Calculated properties

We ran PET-OMAD-S (machine-learned potential) on the zirconium tantalum silicide ZrTaSi2 in Pmmn and found that its volume of the unit cell (Z = 2) is 133.0 Å³. When Ca3AgAl3Sn2 in P-62m is calculated with DFT-r2SCAN, the volume of the unit cell (9 atoms) is 210.4 Å³. We ran PET-OMAD-S (machine-learned potential) on Ba2HfTiO6 in Pmm2 and found that its volume of the unit cell (10 atoms) is 135.9 Å³. We ran DFT-r2SCAN on K3AuI2 in I4/mmm and found that its volume of the unit cell is 508.7 Å³ and its number of atoms in the cell is 12. We ran DFT-r2SCAN on intermetallic Sr2PdAg2 in C2/m and found that its volume of the unit cell (20 atoms) is 538.8 Å³. When intermetallic Lu2TcAl in Fm-3m is calculated with r2SCAN+rVV10, the volume of the unit cell is 317.1 Å³, the number of formula units Z is 4 and the volume per atom is 19.82 Å³. When Cs2I4O2U in C2/m is calculated with DFT-r2SCAN, the volume of the unit cell is 796.0 Å³ and the number of atoms in the cell is 18. We ran DFT-r2SCAN on intermetallic Ti2WCu in Fm-3m and found that its volume of the unit cell is 239.5 Å³, its number of formula units Z is 4 and its volume per atom is 14.97 Å³. When intermetallic HfPd5 in Cmmm is calculated with mBEEF, the volume of the unit cell is 183.4 Å³, the number of formula units Z is 2 and the volume per atom is 15.28 Å³. When CaY3ScSi3 in P-31m is calculated with DFT-PBEsol, the volume of the unit cell is 369.8 Å³ and the number of formula units Z is 2. We ran DFT-r2SCAN on Hf3N4 in C2/m and found that its volume of the unit cell (Z = 2) is 182.1 Å³. When BCSc in P63/mmc is calculated with PET-OMat-S (machine-learned potential), the volume of the unit cell (6 atoms) is 54.03 Å³.